Simulation summary

* WTaSi4 (P6222, No. 180), compare: mixture: RPBE DFT-RPBE band gap energy Eg 0.00 eV
* Be3Li2KP3 (P63/mmc, No. 194), compare: mixture: RPBE DFT-RPBE band gap energy Eg 1.42 eV